Simulation summary

According to MS0, Be2Pr2GeO7 in P-421m (remark: not the ground state) has a cell volume V (Z = 2) of 282.6 Å³.
At the DFT (r2SCAN) level, monoclinic BiHf₂ in C2/m, monoclinic shows a cell volume V of 281.8 Å³, a number of formula units Z of 4 and a volume per atom of 23.48 Å³.
At the revPBE+D3 level, tetragonal Zn₂SSe in P-4m2, tetragonal shows a cell volume V of 83.37 Å³, a number of formula units Z of 1 and a volume per atom of 20.84 Å³.
At the DFT (r2SCAN) level, tetragonal InZn₄Ag₅ in P4/mmm, tetragonal shows a cell volume V (10 atoms) of 164.1 Å³ and a volume per atom of 16.41 Å³.
According to DFT-LDA, hexagonal boron nitride (BN) in P-6m2, hexagonal has a cell volume V of 34.61 Å³, a number of atoms in the cell of 4 and a volume per atom of 8.652 Å³.
According to DFT (PBEsol), Al7P2As3Sb2 in R3m has a cell volume V (hexagonal axes, 42 atoms) of 1004 Å³ and a volume per atom of 23.89 Å³.
At the hybrid DFT (HSE06) level, monoclinic ordered Ge₀.₅Sn₀.₅S₀.₇₅Se₀.₂₅ in Cm, monoclinic (remark: doubtful: it relaxed to a cell whose proportions differ from the given one's by over 8%) shows a cell volume V (16 atoms) of 383.2 Å³.
According to DFT-LDA, hcp gallium has a cell volume V of 34.40 Å³ and a number of atoms in the cell of 2.